Computed values

Task: estimate the r2SCAN+rVV10 result for orthorhombic Tl2AgZnBr5 in Cmc2_1.
Answer: principal EFG component V_zz at the Ag site 2.60 ×10²¹ V/m², asymmetry parameter of the electric field gradient at Ag 0.21, principal EFG component V_zz at the Zn site -1.87 ×10²¹ V/m², asymmetry parameter of the electric field gradient at Zn 0.12, absolute value of eQV_zz/h at the zinc nucleus 5.51 MHz and position of the highest-frequency peak in the zinc NQR spectrum 1.65 MHz